{"compound": "CaSc3Pt4", "space_group": "P4/mmm", "method": "r²SCAN", "absorption cross section per unit volume of a small sphere in water from 400 to 700 nm [μm²/μm³]": 35, "absorption cross section per unit volume of a small sphere in water from 700 to 1350 nm [μm²/μm³]": 5.0}
{"compound": "Ir9RhMn2", "space_group": "P4/mmm", "method": "r²SCAN", "formation energy from the elements [eV/atom]": -0.2}
{"compound": "Ba5GaRh2O11", "space_group": "Pnma", "method": "r²SCAN", "nearest-neighbour bond length d(Ga–O) [Å]": 1.80, "nearest-neighbour bond length d(Rh–O) [Å]": 1.91, "nearest-neighbour bond length d(Ba–O) [Å]": 2.48}
{"compound": "(010) AlZn2PdPt2Ti3 surface", "space_group": "Amm2", "system": "film thickness 19.3 Å", "method": "r²SCAN", "theoretical electronic band gap [eV]": 0.0}
{"compound": "orthorhombic MgSiN2", "space_group": "Pna21", "system": "at 300 K", "method": "r²SCAN", "median free path of the heat carriers [nm]": 220, "median vg (heat carriers) [km s⁻¹]": 5.7, "median heat-carrier lifetime [ps]": 35}
{"compound": "Ba4Ag3Au", "space_group": "Pm", "method": "r²SCAN", "Fermi-level DOS including spin-orbit effects [per eV per atom]": 0.64}
{"compound": "Bi3CeTl3S8", "space_group": "R-3m", "method": "r²SCAN shifted to the HSE06 gap+SOC", "theoretical excess of the optical onset over the energy gap [eV]": 0.39, "direct absorption edge (α = 10 μm⁻¹) [eV]": 2.12, "direct contribution to the absorption coefficient at 589 nm [per μm]": 9.6, "limiting efficiency of a 0.5-micrometre-thick solar cell based on the direct absorption spectrum [%]": 23.2}
{"compound": "MnTi2Hf", "space_group": "Immm", "method": "r²SCAN", "electron occupation of the 5d subshell per hafnium atom": 3.2, "mean energy of the filled hafnium 5d states measured from the Fermi level [eV]": -1.88, "electron occupation of the 3d subshell per titanium atom": 2.9, "mean energy of the filled titanium 3d states measured from the Fermi level [eV]": -1.49, "electron occupation of the 3d subshell per manganese atom": 6.0, "mean energy of the filled manganese 3d states measured from the Fermi level [eV]": -1.41}